Simulation summary

GGA-PBEsol run on B4 Ga1 N4 Sb1 (space group Imm2) finished: E_form = -0.26 eV atom⁻¹
r2SCAN+rVV10 run on V3B4(001) [Immm] on top of BaZrO3(100) [Pm-3m] (remark: this method failed a lab check: work of separation) finished: work of separation = 3.89 J/m²
r²SCAN run on Ge2 In1 Sm2 (space group P4/mbm) finished: phonon-limited resistivity along the most conductive direction at 300 K = 35.71 μΩ-cm
vdW-DF2 run on Cu3 Ni3 Sn2 (space group Fmmm) finished: mean atomic volume = 15.1 Å^3/atom
HSE run on I1 Li2 O6 Sc1 (space group R3), C_O center, site multiplicity 9, Wyckoff letter b, coordinates 0.01, 0.38, 0.45 finished: trap level E_t − E_v (4+/2+) = 1.46 eV, trap depth E_c − E_t (4+/2+) = 3.21 eV, trap level E_t − E_v (2+/0) = 2.96 eV, trap depth E_c − E_t (2+/0) = 1.70 eV
r2SCAN + spin-orbit coupling run on BaRu2Ge2 (space group Fddd) (remark: The undoped crystal's own electrons and holes change the coefficient by 10 μV/K or more up to 10²¹ per cm³ at 300 K, up to 10²¹ at 600 K and up to 10²¹ at 900 K, and the second set's often at heavier doping and lower temperature too. Those values hang on the overlap, and on giving electrons and holes the same relaxation time. HSE06 gives these bands no gap) finished: intrinsic S_aa(300 K) = -11 μV/K, intrinsic S_aa(600 K) = -42 μV/K, intrinsic S_aa(900 K) = -67 μV/K, b-axis Seebeck coefficient α_b (undoped, T = 300 K) = 49 μV/K, b-axis Seebeck coefficient α_b (undoped, T = 600 K) = 56 μV/K, b-axis Seebeck coefficient α_b (undoped, T = 900 K) = 55 μV/K
HSE run on Bi2 Mg4 N1 (space group I4/mmm) finished: calculated E_gap = 0.00 eV
r²SCAN run on Ga1 In9 Sn2 (space group Pmmm) finished: shear elastic modulus = 5.7 GPa, E-modulus = 16.5 GPa, Poisson's coefficient ν = 0.44, density ρ = 7.17 g/cm3, modulus of hydrostatic compression = 43.6 GPa, universal anisotropy = 7.1
r2SCAN+rVV10 with HSE06 band edges run on Ga1 P1 Si1 Sr2 (space group P21/m), V_Ga center, under the most favorable growth conditions for the defect finished: midgap formation energy = 0.49 eV
r2SCAN+rVV10 run on Ba1 In2 P2 (space group P63/mmc), at 600 kelvin finished: phonon thermal conductivity in the a direction inside one 100 nm grain = 2.6 W/m-K, grain-interior phonon thermal conductivity parallel to b at 100 nm grain size = 2.6 W/m-K, lattice thermal conductivity κ_L of an individual 100 nm crystallite along the c axis = 1.6 W/m-K
r2SCAN+rVV10 run on Sn1 Te1 (space group Pnma), at 300 kelvin finished: phonon thermal conductivity in the a direction inside one 100 nm grain = 0.54 W/m-K, grain-interior phonon thermal conductivity parallel to b at 100 nm grain size = 1.8 W/m-K, lattice thermal conductivity κ_L of an individual 100 nm crystallite along the c axis = 1.2 W/m-K
r2SCAN+U run on Ba3Fe2WO9 (space group P63mc), (10-10) surface, ending in BaO (out of Ba2FeWO2) over 2 O, BaFeWO (out of Ba2FeWO2) and 4 O finished: local moment on the iron atoms nearest the surface = 3.64 μ_B